First-principles data

## Ge2As2Te5(0001)/GaAs(111)A interface, fit 2
r2SCAN+rVV10 with HSE06 band edges results
barrier height for holes going from Ge2As2Te5 to GaAs: -0.306 eV
barrier height for electrons going from GaAs to Ge2As2Te5: -1.16 eV